Within r2SCAN, B5 O12 Tm3 in Pmna is found to have a formation energy of -3.22 eV/atom. Within r2SCAN+D4, the (11-20) Au1 Ba2 N1 surface in R3m (6.0 Å film) is found to have a surface ionization energy of 2.66 eV. Au1 In12 La4 in Im-3m was studied in r2SCAN, where its electrons per atom (filled shells, In 5s) equals 1.1, its band centre from the Fermi level (filled shells, In 5s) equals -5.47 eV, its electrons per atom (filled shells, In 5p) equals 1.9 and its band centre from the Fermi level (filled shells, In 5p) equals -2.84 eV. O3-NaScO2 in R-3m was studied in the RPA on formation and cohesion (on r2SCAN's orbitals), where its cohesive energy by the RPA equals 5.62 eV per atom and its formation energy by the RPA equals -3.152 eV per atom. Within r2SCAN+rVV10 shifted to the HSE06 gap, Cl5 O1 Os1 Rb2 in I4mm is found to have a refractive index at long wavelengths of 1.86, an electronic permittivity of 3.47, a refractive index at 589 nm of 1.94, a birefringence at long wavelengths of 0.099, a birefringence at 589 nm of 0.113 and an onset of direct absorption at 1 per μm of 2.82 eV. Within HSE06 + SOC, Cd0.6875Mg0.3125S/Zn0.1875Cd0.8125S0.625Te0.375 on a (001) InP substrate is found to have an electron barrier from the first layer into the second of -0.161 eV, a hole barrier from the first layer into the second of -1.232 eV, a calculated first layer's gap of 2.632 eV and a calculated second layer's gap of 1.239 eV. Al12 In24 N36 O1 in P1 (no spin) was studied in r2SCAN, where its volume equals 13.5 Å³/atom. Within HSE06, As2 B3 N1 in P3m1 is found to have a calculated smallest direct gap of 0.315 eV. CeBr4 in P2/c was studied in r2SCAN+rVV10 shifted to the HSE06 gap, where its calculated onset above band gap equals 0.08 eV, its onset of direct absorption at 10 per μm equals 2.42 eV, its direct absorption at 589 nm equals 0.00 per μm and its efficiency of an ideal solar cell 0.5 μm thick by direct absorption equals 16.8 %. Cu3 Pd1 Sb1 Se5 in P212121 (no spin) was studied in r2SCAN+rVV10, where its density equals 6.32 g/cm³, its cohesive energy equals 3.57 eV/atom and its states at Fermi level equals 0.56 per eV per atom. Within r2SCAN+rVV10, a PtCoO2 (0001)/CaUO4 (01-12) stack (remark: this method failed a lab check: work of separation) is found to have a work of separation of 2.39 J/m². Na2 S1 Se3 Ta2 in P3m1 (+1% biaxial strain in the (0001) plane) was studied in HSE06, where its electron effective mass equals 0.48 m_e.